Crystal, Space group, Theory, Volume-normalised absorption cross-section of a small spherical particle in water over 400–700 nm [μm²/μm³], Volume-normalised absorption cross-section of a small spherical particle in water over 700–1350 nm [μm²/μm³]
intermetallic NdRhIn5, P4/mmm, DFT (r2SCAN), 14, 5.0
Ir3InB, Pm-3m, DFT (r2SCAN), 12, 3.4
intermetallic Mg4PdPt15, P4/mmm, DFT (r2SCAN), 14, 3.0
Y6In2C (yttrium indium carbide), Fm-3m, DFT (r2SCAN), 19, 5.6
intermetallic Ba3Ca2Bi4, C2/m, r2SCAN+rVV10, 10, 1.2
intermetallic Sc4IrCu3, P4/mmm, DFT (r2SCAN), 23, 9.2
ScNi2B2 (scandium nickel boride), I4/mmm, DFT (r2SCAN), 21, 3.7
SrAg3Se3, R-3, r2SCAN+rVV10, 1.1, 19